DFT (r2SCAN) gives B$_3$P$_2$As in Cmc2$_1$, #36 (remark: doubtful) an effective mass of electrons of 0.34 mₑ.

DFT (LDA) gives wurtzite CdS in P63mc (at 6 GPa) an effective mass of electrons of 0.12 mₑ. Experiment gives CdS (P63mc) at ambient pressure an electron mass of 0.21 m_e (average weighted mass).

DFT (r2SCAN) gives GaAlN2 in Pmc21 an effective mass of electrons of 0.26 mₑ.

DFT (r2SCAN) predicts that CaBe$_2$N$_2$ in I4/mcm, #140 has an effective mass of electrons of 0.54 mₑ.

PBE+D3(BJ) predicts that NaCl-type barium monotelluride (+0.75% uniaxial deformation along [110]) (remark: doubtful) has an effective mass of electrons of 0.37 mₑ.

rSCAN predicts that antifluorite dirubidium sulfide in Fm$\bar{3}$m, #225 (+0.75% uniaxial deformation along [001]) has an effective mass of electrons of 0.35 mₑ.

DFT (r2SCAN) gives BaBiBS$_4$ in C2/m, #12 an effective mass of electrons of 0.61 mₑ.

DFT (PBEsol) predicts that lanthanum oxytelluride (La$_2$O$_2$Te) in I4/mmm, #139 (+4.5% (001) biaxial strain) (remark: doubtful) has an effective mass of electrons of 1.71 mₑ.

GLLB-SC predicts that ScAlN2 in R-3m (-1.6% biaxial strain in the (0001) plane) has an effective mass of electrons of 0.41 mₑ.

r²SCAN+rVV10 gives ZrRuTe in F$\bar{4}$3m, #216 an effective mass of electrons of 0.51 mₑ.

BLYP predicts that dipotassium disulfide (KS) in P6$_3$/mmc, #194 has an effective mass of electrons of 0.61 mₑ.

AM05 gives GeSi$_3$ in P3m1, #156 (-1.6% (0001) biaxial strain) (remark: doubtful: the gap is so narrow that the bands may be inverted) an effective mass of electrons of 0.24 mₑ.

DFT (PBE) predicts that antifluorite dirubidium telluride has an effective mass of electrons of 0.30 mₑ.

WC gives YScGaN3 in P3m1 an effective mass of electrons of 0.35 mₑ.

rev-vdW-DF2 predicts that SnPtS$_4$ in P$\bar{3}$m1, #164 has an effective mass of electrons of 0.42 mₑ.

DFT (r2SCAN) predicts that Pb$_2$TiSnO$_6$ in I4mm, #107 has an effective mass of electrons of 0.83 mₑ.

DFT (r2SCAN) predicts that CaPbS$_2$ in I4$_1$/amd, #141 has an effective mass of electrons of 0.28 mₑ.

mBJ predicts that rhombohedral sodium azide (ε = +3% along [0001], all other strain components zero) has an effective mass of electrons of 2.08 mₑ.

DFT (r2SCAN) gives K$_2$ZnSbCl in P6$_3$/mmc, #194 an effective mass of electrons of 0.09 mₑ.

WC predicts that boron subphosphide (B$_6$P) in R$\bar{3}$m, #166 (+2.4% (0001) biaxial strain) has an effective mass of electrons of 0.37 mₑ.

DFT (PBEsol) gives K$_3$AgCl$_4$ in Pm$\bar{3}$m, #221 an effective mass of electrons of 0.37 mₑ.

PW91 gives YScAlN$_3$ in P3m1, #156 an effective mass of electrons of 0.29 mₑ.

DFT (r2SCAN) predicts that cubic boron nitride ((111) biaxial strain, ε$_∥$ = +1%, ε$_⊥$ = 0) has an effective mass of electrons of 0.38 mₑ.

r²SCAN+rVV10 gives lead monosulfide (PbS) in Cmcm, #63 an effective mass of electrons of 0.24 mₑ. When PbS (halite, Fm-3m) is measured, the electron mass is 0.16 m_e (density-of-states).

LDA (VWN) gives a sheet of 2H-WTe2 in P63/mmc (2 layers) an effective mass of electrons of 0.46 mₑ.

DFT (LDA) gives CdSn3O4 in P4mm an effective mass of electrons of 0.92 mₑ.

WC gives CaZn2As2 in P-3m1 (at 4 GPa) (remark: doubtful) an effective mass of electrons of 0.29 mₑ.

DFT (PBE) predicts that SrZn$_2$N$_2$ in P$\bar{3}$m1, #164 has an effective mass of electrons of 0.08 mₑ.

DFT (PBEsol) gives CsSnBr$_2$Cl in P4/mmm, #123 (remark: doubtful: the gap is so narrow that the bands may be inverted) an effective mass of electrons of 0.06 mₑ.

DFT (PBEsol) gives Ca$_2$PI in R$\bar{3}$m, #166 (-2.4% (11$\bar{2}$0) biaxial strain) (remark: doubtful) an effective mass of electrons of 0.41 mₑ.

DFT (PBEsol) predicts that CsTlTiCl6 in P3m1 has an effective mass of electrons of 2.25 mₑ.

DFT (PBEsol) gives pyrophanite (manganese metatitanate) (-1.5% (0001) biaxial strain) (remark: doubtful) an effective mass of electrons of 2.11 mₑ.